Calculated properties

Cs₃AsBr₆ in P2₁/c, #14 | r2SCAN+rVV10 | mean Bader charge (Cs) 0.85 e | mean Bader charge (As) 1.09 e | mean Bader charge (Br) -0.61 e
AgSbP₂S₆ in P1̄, #2 | r2SCAN+rVV10 | mean Bader charge (Ag) 0.46 e | mean Bader charge (Sb) 1.32 e | mean Bader charge (P) 1.32 e | mean Bader charge (S) -0.74 e
La₅MgCo₂ in Immm, #71 | r²SCAN | mean Bader charge (La) 0.76 e | mean Bader charge (Mg) -0.68 e | mean Bader charge (Co) -1.56 e
Na₄Sn₄(C₂O₄)₃F₆ in P1̄, #2 | r²SCAN | mean Bader charge (Na) 0.91 e | mean Bader charge (Sn) 1.50 e | mean Bader charge (C) 1.75 e | mean Bader charge (O) -1.27 e | mean Bader charge (F) -0.81 e
SrPtCd in Pnma, #62 | r²SCAN | mean Bader charge (Sr) 1.36 e | mean Bader charge (Pt) -1.44 e | mean Bader charge (Cd) 0.08 e
AuZn in P2₁3, #198 | r²SCAN | mean Bader charge (Au) -0.59 e | mean Bader charge (Zn) 0.59 e
spinel HgCr₂S₄ | r²SCAN | mean Bader charge (Hg) 0.61 e | mean Bader charge (Cr) 1.42 e | mean Bader charge (S) -0.87 e
Ag7Te3S in Cm | r²SCAN | mean Bader charge (Ag) 0.23 e | mean Bader charge (Te) -0.29 e | mean Bader charge (S) -0.75 e
Y4Rh3Zn in P4/mmm | r²SCAN | mean Bader charge (Y) 1.59 e | mean Bader charge (Rh) -1.78 e | mean Bader charge (Zn) -1.02 e
C₄H₆CoN₁₄ in P1̄, #2 | r2SCAN+rVV10 | mean Bader charge (Co) 1.38 e | mean Bader charge (C) 0.72 e | mean Bader charge (N) -0.37 e | mean Bader charge (H) 0.14 e
Sb3O4F in Cc | r²SCAN | mean Bader charge (Sb) 1.99 e | mean Bader charge (O) -1.30 e | mean Bader charge (F) -0.80 e
LiZnSb in F4̄3m, #216 | r²SCAN | mean Bader charge (Li) 0.87 e | mean Bader charge (Zn) 0.31 e | mean Bader charge (Sb) -1.18 e